Simulation summary

DFT (r2SCAN) run on LaY2Co6 (space group #191) finished: electrons per atom (filled shells, Co 3d) = 7.8, band centre from the Fermi level (filled shells, Co 3d) = -2.36 eV
DFT (r2SCAN) run on Sc3Zn3In2 (space group #63) finished: electrons per atom (filled shells, Sc 3d) = 1.9, band centre from the Fermi level (filled shells, Sc 3d) = -1.33 eV, electrons per atom (filled shells, Zn 3d) = 9.9, band centre from the Fermi level (filled shells, Zn 3d) = -7.40 eV, electrons per atom (filled shells, In 5s) = 1.4, band centre from the Fermi level (filled shells, In 5s) = -5.97 eV
r2SCAN+U run on TlCuHg2F8 (space group P-1) finished: electrons per atom (filled shells, Hg 5d) = 9.9, band centre from the Fermi level (filled shells, Hg 5d) = -5.87 eV, electrons per atom (filled shells, F 2p) = 5.7, band centre from the Fermi level (filled shells, F 2p) = -4.79 eV
DFT (r2SCAN) run on MnSn3 (space group #2) finished: electrons per atom (filled shells, Mn 3d) = 5.6, band centre from the Fermi level (filled shells, Mn 3d) = -3.11 eV, electrons per atom (filled shells, Sn 5s) = 1.6, band centre from the Fermi level (filled shells, Sn 5s) = -6.96 eV, electrons per atom (filled shells, Sn 5p) = 2.6, band centre from the Fermi level (filled shells, Sn 5p) = -3.16 eV
DFT (r2SCAN) run on SrY2Ni9 (space group #166) finished: electrons per atom (filled shells, Y 4d) = 2.3, band centre from the Fermi level (filled shells, Y 4d) = -2.58 eV, electrons per atom (filled shells, Ni 3d) = 8.9, band centre from the Fermi level (filled shells, Ni 3d) = -1.87 eV
r2SCAN+rVV10 run on Eu4As2O (space group #139) finished: electrons per atom (filled shells, Eu 5d) = 1.3, band centre from the Fermi level (filled shells, Eu 5d) = -3.55 eV, electrons per atom (filled shells, Eu 4f) = 6.9, band centre from the Fermi level (filled shells, Eu 4f) = -0.51 eV, electrons per atom (filled shells, As 4s) = 1.5, band centre from the Fermi level (filled shells, As 4s) = -10.65 eV
DFT (r2SCAN) run on TaVMn2Fe2Ge2 (space group #115) finished: electrons per atom (filled shells, Ta 5d) = 4.2, band centre from the Fermi level (filled shells, Ta 5d) = -3.16 eV, electrons per atom (filled shells, V 3d) = 3.9, band centre from the Fermi level (filled shells, V 3d) = -2.31 eV, electrons per atom (filled shells, Mn 3d) = 5.8, band centre from the Fermi level (filled shells, Mn 3d) = -2.73 eV
r2SCAN+rVV10 run on BaAgTeCl (space group #129) finished: electrons per atom (filled shells, Te 5p) = 5.1, band centre from the valence band top (filled shells, Te 5p) = -2.09 eV, electrons per atom (filled shells, Cl 3p) = 5.8, band centre from the valence band top (filled shells, Cl 3p) = -3.53 eV
DFT (r2SCAN) run on BaSr2Ca (space group #225) finished: electrons per atom (filled shells, Ba 5p) = 6.0, band centre from the Fermi level (filled shells, Ba 5p) = -14.62 eV
DFT (r2SCAN) run on SrGaOsO5 (space group #15) finished: electrons per atom (filled shells, Ga 4s) = 0.5, band centre from the valence band top (filled shells, Ga 4s) = -6.95 eV, electrons per atom (filled shells, Ga 4p) = 0.8, band centre from the valence band top (filled shells, Ga 4p) = -4.65 eV, electrons per atom (filled shells, Os 5d) = 5.2, band centre from the valence band top (filled shells, Os 5d) = -4.29 eV
DFT (r2SCAN) run on BaNiP (space group #14) finished: electrons per atom (filled shells, Ba 5p) = 6.0, band centre from the Fermi level (filled shells, Ba 5p) = -13.91 eV, electrons per atom (filled shells, Ni 3d) = 9.0, band centre from the Fermi level (filled shells, Ni 3d) = -2.13 eV, electrons per atom (filled shells, P 3p) = 4.4, band centre from the Fermi level (filled shells, P 3p) = -3.38 eV
r2SCAN+rVV10 run on C13H10BrN3O (space group #2) finished: electrons per atom (filled shells, C 2p) = 2.7, band centre from the valence band top (filled shells, C 2p) = -5.09 eV, electrons per atom (filled shells, H 1s) = 0.7, band centre from the valence band top (filled shells, H 1s) = -5.98 eV, electrons per atom (filled shells, O 2p) = 4.7, band centre from the valence band top (filled shells, O 2p) = -3.73 eV
DFT (r2SCAN) run on TiFeGe2 (space group #55) finished: electrons per atom (filled shells, Ge 4p) = 3.0, band centre from the Fermi level (filled shells, Ge 4p) = -3.95 eV
DFT (r2SCAN) run on Au4InGaSn2 (space group #74) finished: electrons per atom (filled shells, Au 5d) = 9.6, band centre from the Fermi level (filled shells, Au 5d) = -4.87 eV, electrons per atom (filled shells, In 5s) = 1.5, band centre from the Fermi level (filled shells, In 5s) = -5.30 eV, electrons per atom (filled shells, In 5p) = 1.9, band centre from the Fermi level (filled shells, In 5p) = -3.82 eV
DFT (r2SCAN) run on Sm3NbO4S3 (space group #33) finished: electrons per atom (filled shells, S 3p) = 4.7, band centre from the valence band top (filled shells, S 3p) = -1.53 eV
DFT (r2SCAN) run on Ba5Pd2Ga (space group #140) finished: electrons per atom (filled shells, Ga 4p) = 3.3, band centre from the Fermi level (filled shells, Ga 4p) = -0.77 eV